{"compound": "NaCa2Se", "space_group": "R-3m", "method": "r2SCAN", "net moment per formula unit [μB]": 0.13}
{"compound": "Mn3Fe4", "space_group": "I4/mmm", "method": "PBEsol", "net moment per formula unit [μB]": 11.04}